{"formula": "InAlP2", "sg": "P-4m2", "xc": "r2SCAN+D3(BJ)", "unit-cell volume (4 atoms) [Å³]": 90.44, "volume per atom [Å³]": 22.61}
{"formula": "LaAgMgCd4", "sg": "P4/mmm", "xc": "LDA", "unit-cell volume [Å³]": 162.0, "number of formula units Z": 1}
{"formula": "Mg2MnAl2N5", "sg": "C2", "xc": "r2SCAN+rVV10", "unit-cell volume [Å³]": 223.8, "number of formula units Z": 2}
{"formula": "Ba5Pa3O12", "sg": "P-62m", "xc": "r2SCAN", "unit-cell volume (Z = 1) [Å³]": 367.4, "volume per atom [Å³]": 18.37}